## cubic NbNiCuZn in F-43m
r²SCAN results
interband imaginary permittivity ε″ at 3 eV: 15
interband imaginary permittivity ε″ at 5 eV: 11

## platinum (111)/LuPd (111) interface
r2SCAN+rVV10 results
interfacial work of separation: 4.18 J/m²
shortest distance across the interface: 2.62 Å
ΔΦ (film relative to the substrate): 3.07 eV

## hafnium (10-10)/cubic carbon (100) interface
r2SCAN+rVV10 results
shortest distance across the interface: 2.30 Å
interface dipole potential: -0.823 eV

## rhombohedral In$_{4}$GaTe$_{3}$Se$_{2}$(0 1 0) in R3m, 4.2 Å film
HSE06 results
remark: doubtful
theoretical E$_{gap}$: 0.63 eV

## hexagonal TiIr$_{3}$B$_{4}$ in P6$_{3}$/m
r²SCAN results
density of electronic states at ε$_{F}$: 0.41 per eV per atom

## hexagonal Nb$_{2}$SiC in P6$_{3}$/mmc
PBEsol+DMFT at 600 K with a fixed double counting results
magnetic-ion contribution to the states at the poorer edge of the DMFT gap (0 if there is no gap or a wide band sets it): 0.00 %

## orthorhombic Cr$_{5}$Mn in Cmmm
r²SCAN results
modulus of rigidity: 95.8 GPa
Young's modulus (Y): 199 GPa
ν: 0.04
density: 6.56 g/cc
K: 71.0 GPa
universal anisotropy factor A$_{U}$: 0.16

## monoclinic Sr$_{3}$W$_{2}$O$_{9}$ in C2/c, substitutional La impurity at the Sr site ($\mathrm{La_{Sr}}$), site 4e at 0 0.24 0.25
r2SCAN with HSE06 band edges results
remark: further charges may be stable
number of unpaired electrons (q = +1): 0.00
number of unpaired electrons (q = 0): 1